Computed values

formula, symmetry, theory, remark, result
C16H20CuN4O6, P-1, r2SCAN+rVV10, -, net moment 1.00 μB/formula unit
Al2RhO5, P21/c, DFT (r2SCAN), the magnetic order is undecided, magnetic moment per formula unit 0.83 μB
TiCrB3, Cmcm, DFT (r2SCAN), -, total magnetic moment per formula unit 0.00 μB
Y6CoI10, P-1, r2SCAN+rVV10, -, magnetic moment per formula unit 1.00 μB
CoGaTaS5, C2/m, r2SCAN+rVV10, -, total magnetic moment 0.00 μB/formula unit
MgMnP2O7, C2, DFT (r2SCAN), -, magnetic moment per formula unit 0.00 μB
NiIn2Sn, P-3m1, DFT (r2SCAN), -, total spin moment per formula unit 0.00 μB
NaAuSb, Cmcm, DFT (r2SCAN), -, total spin moment 0.00 μB/formula unit
Tl3OBr, Pnma, DFT (r2SCAN), -, total spin moment 0.00 μB per formula unit
diaboleite (H4Pb2CuO4Cl2), -, PBEsol+U, other calculations of this phase find no net moment, magnetic moment 1.00 μB/formula unit
LaNi2RuB2, Cccm, DFT (r2SCAN), -, net magnetic moment 0.00 μB per formula unit
InCl, Cmcm, r2SCAN+rVV10, -, net magnetic moment 0.00 μB/formula unit
MnU2O6, I4/mmm, r2SCAN+U, -, total spin moment 7.00 μB per formula unit
Nb2Al, P42/mnm, DFT (r2SCAN), -, net moment 0.00 μB/formula unit
Hf2Se5, P21/m, r2SCAN+rVV10, -, net moment per formula unit 0.00 μB
calcite-type indium borate, -, DFT (PBE), -, net moment per formula unit 0.00 μB